Formula	Symmetry	System	Functional	Remark	Result	experimental value
PdSnSeS<sub>2</sub>	C2/m	-	PBEsol+DMFT	-	long-time d-shell moment in the paramagnet (maximum over sites) 0.000 Bohr magnetons; maximum equal-time d-shell moment 0.815 Bohr magnetons	-
TaNb<sub>3</sub>N<sub>4</sub>O<sub>4</sub>	Cm	-	r²SCAN	-	orientationally averaged electronic relative permittivity ε<sub>r</sub>,∞ 7.720; n<sub>avg</sub> (long-wavelength limit, mean over directions) 2.778	-
AgCu2MnS4	I-42m	-	r²SCAN	-	local magnetic moment on Ag -0.10 Bohr magnetons; local magnetic moment on Cu -0.28 Bohr magnetons; local magnetic moment on Mn 3.14 Bohr magnetons; local magnetic moment on S -0.16 Bohr magnetons	-
Ca2Mn4PbGe3	Amm2	-	PBEsol	without LO-TO splitting	highest Γ-point phonon frequency 294 cm^-1	-
MnAu4Zn2	I4/mmm	-	r²SCAN	-	DOS at the Fermi level (SOC included) 0.39 per eV per atom	-
Zr<sub>2</sub>TiGeO<sub>8</sub>	Cmm2	V<sub>Zr</sub><sup>0</sup> center (site 2 of 2), 24-atom supercell	PBEsol+SOC	-	total magnetization of the cell 4 Bohr magnetons; highest spin magnetic moment among all atomic sites 0.895 Bohr magnetons; largest magnitude of the atomic orbital moment μ<sub>L</sub> 0.002 Bohr magnetons	-
Sc6RuBi2	P-62m	-	r²SCAN	-	position of the reflectivity dip 600 nm; reflectivity at the dip wavelength 36 %	-
TiTcO<sub>4</sub>	P1	-	r2SCAN+U, by a search for non-collinear orders	-	total magnetization from a noncollinear calculation 0.00 μB per formula unit	-
CaRh2Si2	I4/mmm	Ge substituting for Si, 1 in 10	optB88-vdW	-	density of electronic states g(E) within roughly 0.4 eV on either side of the Fermi level 0.351 states/eV per atom	-
CaCrP<sub>2</sub>O<sub>7</sub>	P-1	temp. 300 K	r2SCAN+U	-	phonon frequency at which cumulative κ<sub>lat</sub> reaches 50% of the total 73 cm^-1; phonon frequency at which cumulative κ<sub>lat</sub> reaches 90% of the total 252 cm^-1	-
orthorhombic RbO(011) with a B2 YAg(110) overlayer	-	-	r2SCAN+rVV10	this method failed a lab check: work of separation	ideal work of separation (W<sub>sep</sub>) 1.98 J m-2	-
Ta<sub>7</sub>Cu<sub>6</sub>	R-3m	biaxial ε<sub>∥</sub> = +0.5%, (0001) plane	ADP (force field)	-	volume 15.7 Å³/atom	-
Sr<sub>2</sub>Pd<sub>3</sub>AuBi<sub>4</sub>	P-4m2	-	r2SCAN+rVV10	-	shortest Pd–Bi distance 2.68 Å; shortest Au–Bi distance 2.82 Å; shortest Sr–Pd distance 3.55 Å	-
CdCl2-type NiI<sub>2</sub>	-	-	HSE06	-	lattice constant a 3.972 Å; unit-cell parameter c 22.258 Å	a = 3.927 Å (CdCl2 type)
a-Hf<sub>18.18</sub>La<sub>18.18</sub>O<sub>63.64</sub>	-	S<sub>O</sub> center	HSE06	this method failed its lab check; a learned potential made the glass	standard deviation of the (+2/+1) trap level above E<sub>V</sub> among sites 0.42 eV; standard deviation of the (+1/0) trap level above E<sub>V</sub> among sites 0.42 eV; standard deviation of the (0/-1) trap level above E<sub>V</sub> among sites 0.28 eV; standard deviation of the (+2/0) trap level above E<sub>V</sub> among sites 0.37 eV	-
Ba<sub>3</sub>Sn<sub>2</sub>S<sub>7</sub>	I4/mmm	-	revTPSS	doubtful: it includes the strain energy of another functional's geometry	enthalpy of formation -1.35 eV atom⁻¹	-
Ge0.75Si0.25/Ge0.5Si0.5 heterojunction (substrate: Ge0.75Si0.25(110))	-	-	HSE06 + SOC	-	conduction-band edge of Ge0.5Si0.5 above that of Ge0.75Si0.25 -0.152 eV; valence-band edge of Ge0.75Si0.25 above that of Ge0.5Si0.5 0.171 eV; calculated E<sub>g</sub>(Ge0.75Si0.25) 0.943 eV; calculated E<sub>g</sub>(Ge0.5Si0.5) 0.962 eV	-
La6RuIr2Br3	C2/m	-	r2SCAN+rVV10	-	DOS at the Fermi level 0.38 per eV per atom	-
Ge(SO<sub>4</sub>)<sub>2</sub>·2H<sub>2</sub>O	P2<sub>1</sub>/c	-	r2SCAN+rVV10 shifted to the HSE06 gap	-	direct absorption edge (α = 1 μm⁻¹) 6.94 eV; calculated optical absorption onset relative to E<sub>g</sub> 0.49 eV; direct absorption edge (α = 10 μm⁻¹) 7.32 eV; direct absorption coefficient at 589 nm 0.00 per μm; ideal solar cell efficiency for a 0.5 μm thick absorber with direct absorption only 0.0 %	-
Co2Si	Pnma	neutral Si vacancy, Si-rich	r²SCAN	-	E<sub>f</sub> 2.80 eV	-
La impurity at the Ni site of the NiSi(001)/Si(001) heterointerface	-	1.12 × 10¹⁴ atoms per square centimeter	HSE06	another sort of site lies lower; the contact is strongly strained; an idealized interface; the same calculation in r2SCAN failed its lab check	E<sub>rel</sub> of the interface interstitial vs. the main interface site -0.29 eV; relative energy of the impurity substituting for Ni at the interface, referenced to the main interface site 0.00 eV; energy at the Ni site in bulk NiSi relative to the main interface site 4.37 eV	-
Cs<sub>3</sub>MnZr<sub>7</sub>Cl<sub>20</sub>	R-3c	-	r2SCAN+rVV10	-	enthalpy of formation -2.14 eV atom⁻¹	-
BaSrGa<sub>2</sub>	Amm2	-	r²SCAN	-	DOS at the Fermi level 0.94 per eV per atom	-
Na<sub>4</sub>CoO<sub>3</sub>	Cc	-	r2SCAN+U	-	C11 75.3 GPa; C12 42.1 GPa; C13 35.3 GPa; C22 96.6 GPa; C23 33.6 GPa; C33 76.1 GPa	-
V<sub>2</sub>O<sub>5</sub>	Cmcm	-	r2SCAN+rVV10 and r2SCAN	-	frequency of the strongest IR mode 522 cm^-1; absolute infrared intensity of the most intense band 3879 km/mol; IR intensity summed over all modes 9690 km/mol; ω<sub>LO</sub>,max 1123 cm^-1	-
YAuAl	Pnma	-	r²SCAN	-	R at λ = 450 nm 45 %; R at λ = 550 nm 51 %; R at λ = 633 nm 57 %; R at λ = 650 nm 58 %	-
NiAl2GeO6	R3	-	r2SCAN+U	-	enthalpy of formation -2.49 eV atom⁻¹	-
W<sub>3</sub>CrCN<sub>3</sub>	P3m1	Cr<sub>W</sub><sup>0</sup> center (site 2 of 3), 32-atom supercell	r²SCAN	-	density of electronic states g(E) within roughly 0.4 eV on either side of the Fermi level 0.533 states/eV per atom	-
Ca<sub>2</sub>OTe	P4/nmm	-	r²SCAN	-	main component V<sub>zz</sub> of the EFG tensor at O -1.45 ×10²¹ V/m²; EFG asymmetry (O) 0.00; O quadrupolar coupling constant C<sub>Q</sub> (absolute value) 0.901 MHz; highest-frequency O NQR line 0.270 MHz; main component V<sub>zz</sub> of the EFG tensor at Te -2.31 ×10²¹ V/m²; EFG asymmetry (Te) 0.00	-
Nb<sub>2</sub>Cr	I4/mmm	-	r²SCAN	-	DOS at the Fermi level 0.94 per eV per atom	-
HfZn2Ga2	Cmcm	-	r²SCAN	-	C11 196 GPa; C12 66.4 GPa; C13 81.4 GPa; C22 171 GPa; C23 74.6 GPa; C33 184 GPa	-
Cu2NiCr3Se8	R-3m	-	r²SCAN	-	calculated energy gap 0.00 eV	-